We ran r2SCAN on Y₂Pt₆Ge in C2/m, monoclinic and found that its unscreened Drude plasma frequency ħω_p is 3.66 eV, its lowest unscreened intraband plasma energy over electric-field directions is 3.38 eV, its lowest plasmon excitation energy is 12.75 eV, its localised surface plasmon Q factor (−ε_1/ε_2) for 633 nm light is 0.03, its solar energy absorption of an opaque layer is 42 % and its visible transmittance T_vis at a film thickness of 10 nm is 21 %.

When HgAlSbS in R3m, rhombohedral is calculated with PET-OMat-S (machine-learned potential) (remark: without LO-TO splitting), the maximum zone-center phonon frequency (no LO-TO splitting) is 409 cm^-1.

We ran r2SCAN on Y₄CuIn in P2₁/m, monoclinic and found that its plasma frequency is 1.67 eV, its r.m.s. Fermi speed is 2.14 ×10⁵ m/s, its ρλ is 42.3 ×10⁻¹⁶ Ω m², its lowest Drude plasma frequency is 1.52 eV, its maximum Drude plasma frequency is 1.84 eV and its ρλ along the most favorable axis is 35.9 ×10⁻¹⁶ Ω m².

When Sc₆PdTe₂ in P6̄2m, hexagonal is calculated with r2SCAN, the width of the energy range where the principal components of Re ε differ in sign is 0.00 eV and the average interband contribution to Im(ε) in the 800–2500 nm range is 31.

We ran HSE06 on the (1-12) surface of BaSrLaBiO6 in P-1 (ending in 2 O over O, from the bulk band edges) and found that its surface electron affinity χ is 3.05 eV.

When Sr2Ag4SnGe3 in P-4m2 is calculated with r2SCAN, the EFG V_zz (Sr) is 2.23 ×10²¹ V/m², the strontium electric field gradient (EFG) asymmetry parameter is 0.17, the Sr quadrupolar coupling constant C_Q (absolute value) is 16.5 MHz, the maximum strontium nuclear quadrupole resonance (NQR) frequency is 2.74 MHz, the EFG V_zz (Sn) is -14.5 ×10²¹ V/m² and the tin electric field gradient (EFG) asymmetry parameter is 0.00.

We ran HSE06 on nitrogen incorporated on the oxygen sublattice in Ca₂V₂O₇ in C2/m, monoclinic (2c (0, 0, 0.5)) and found that its (+3/+2) charge transition level above the VBM is 0.96 eV and its (+3/+2) charge transition level below the CBM is 3.82 eV.

We ran r2SCAN on Gd₂Co₂Hg in Cmmm, orthorhombic and found that its density of states at the Fermi level is 0.69 per eV per atom.

We ran r2SCAN on LiSrCuF₆ in P312, trigonal and found that its local magnetic moment on Cu is 1.23 μ_B and its local magnetic moment on F is 0.13 μ_B.

When YCuZn3 in Cmcm is calculated with r2SCAN, the intensity reflection coefficient at 450 nm is 44 %, the intensity reflection coefficient at 550 nm is 70 %, the intensity reflection coefficient at 633 nm is 79 % and the intensity reflection coefficient at 650 nm is 80 %.

We ran r²SCAN+rVV10 on body-centered tetragonal In (101)/D03 Fe₃Al (100) and found that its work per unit area to separate the interface into two free surfaces is 2.59 J m-2, its minimum interfacial distance is 2.64 angstrom and its V_CPD is -0.153 eV.

When a (100) slab of Co₂TaGa in Fm3̄m, cubic (terminated by a half layer of Co over TaGa) is calculated with r2SCAN, the displacement of surface cobalt atoms away from the middle of the slab is -0.18 angstrom.

We ran PBEsol+DMFT at 600 K with no U on the anions, paramagnetic on triclinic CuWO4 in P-1 (double counting: following, bands: pbesol, kelvin: 600) and found that its largest long-lived local moment along one axis in paramagnetic DMFT is 0.77 μ_B and its maximum DMFT instantaneous local moment √⟨m_z²⟩ is 0.91 μ_B.

We ran r2SCAN on CsYMo₂O₈ in P2/c, monoclinic (remark: without LO-TO splitting) and found that its maximum zone-center phonon frequency (no LO-TO splitting) is 970 cm^-1.

When fluor-buergerite (NaFe₃Al₆Si₆O₂₁(BO₃)₃F) is calculated with r²SCAN+U, the conduction-band density-of-states effective mass is 15 m0, the N_C (300 K) is 1.4e+21 cm^-3, the energy of the next same-spin conduction band above the lowest conduction band is 0.08 eV, the absolute energy difference between the majority- and minority-spin conduction band edges is 0.08 eV, the valence-band density-of-states effective mass is 11 m0 and the effective density of states in the valence band at 300 K is 9.6e+20 cm^-3.

When a (101) slab of Ag₂GaAlS₄ in I4̄, tetragonal (terminated by S over Al, from the bulk band edges) is calculated with r2SCAN, the surface ionization potential is 6.31 eV.

We ran HSE06 on Bi3OS2I3 in P31m and found that its calculated bandgap is 2.26 eV.

When PrNiSi₂ in Cmcm, orthorhombic is calculated with r2SCAN, the mean atomic volume is 17.5 Å^3/atom.

We ran r²SCAN with spin-orbit coupling, self-consistent on Fe₈NiPt₇ in P4/mmm, tetragonal and found that its magnetic anisotropy constant K (r²SCAN, self-consistent) is 8.88 MJ/m³ and its E_MCA per magnetic atom (self-consistent r2SCAN+SOC) is 1.340 meV.

When Ag6(TeO6)(O2) in R-3 is calculated with r2SCAN, the shear modulus is 10.9 GPa, the Young's modulus (Y) is 30.4 GPa, the Poisson's ratio is 0.39, the calculated density is 7.20 g/cm3, the hydrostatic bulk modulus is 45.2 GPa and the Ranganathan–Ostoja-Starzewski anisotropy index is 2.1.

As measured, MoN (hexagonal) at ambient pressure has a density of 9.2 g/cm³ (298 K). As measured, MoN (hexagonal, N superlattice, P63mc) at ambient pressure has a = 5.725, c = 5.608 Å. We ran r2SCAN on δ-MoN in P6₃mc, hexagonal (15 GPa) and found that its unit-cell edge length a is 5.657 angstrom, its c-axis lattice parameter is 5.598 angstrom, its calculated density is 9.416 g/cm3, its average nearest-neighbour interatomic distance is 2.125 angstrom, its shortest Mo–neighbor distance in the first coordination shell is 2.111 angstrom and its first-shell Mo bond distance (max.) is 2.191 angstrom.

We ran r²SCAN+D3(BJ)-ATM on ZrPd₇As₂ in I4/mmm, tetragonal and found that its mean density of states in a window of roughly ±0.2 eV centred on E_F is 0.408 states/eV per atom.

When Mg₂FeSbO₆ in R3, rhombohedral is calculated with r²SCAN+U, the distance to the convex hull is 16 meV per atom, the calculated density is 5.06 g/cm3 and the SOC-corrected formation energy is -2.259 eV/atom.

We ran HSE12s on the (111) surface of Mg2C in Fm-3m (12.5 Å film) and found that its surface ionization potential is 3.21 eV.

When Nb₂Co₃Ag in Ama2, orthorhombic is calculated with PBEsol, the frequency of the lowest Γ-point optical mode (negative values denote imaginary frequencies) is 68.84 cm^-1.

We ran r2SCAN on ZnGaPS in R3m, rhombohedral and found that its electron effective mass is 0.36 m0.

We ran r2SCAN on YNi₃B in Imma, orthorhombic and found that its ρλ along the worst axis is 30.7 ×10⁻¹⁶ Ω m².

We ran r²SCAN+rVV10 on NaLa₂CuS₄ in Cmcm, orthorhombic and found that its mean atomic volume is 24.5 Å^3/atom.

We ran r²SCAN+rVV10 on orthorhombic FeSe₂ (101)/tetragonal Cu₂ZnSiTe₄ (001) and found that its work per unit area to separate the interface into two free surfaces is 0.788 J m-2, its minimum interfacial distance is 2.34 angstrom and its potential step due to the interface dipole is 0.449 eV.

When LiEuBi in Pnma is calculated with HSE06, the calculated bandgap is 0.25 eV.

We ran PBEsol on Au₄TeSe₅ in I4/m, tetragonal (in the Ag₄TeSe₅ lattice) (remark: doubtful) and found that its average nearest-neighbour interatomic distance is 2.658 angstrom.

We ran r2SCAN on TiTa₂C₃ in Immm, orthorhombic and found that its formation energy per atom is -0.85 eV/atom.